Calculated properties

formula, space group, theory, result
SnBa6GeO2, Fm-3m, r2SCAN, volume of the conventional unit cell 1275 Å³; number of formula units Z 4
IrRu8, I4/mmm, SevenNet-l3i5 (machine-learned potential), volume of the unit cell 252.3 Å³; number of formula units Z 2; volume per atom 14.02 Å³
Ga7In, I4/mmm, r²SCAN-L, cell volume V 315.3 Å³; number of formula units Z 2
Fe2CaO3, Pmmn, r²SCAN+U, volume of the conventional unit cell (Z = 2) 161.5 Å³; volume per atom 13.46 Å³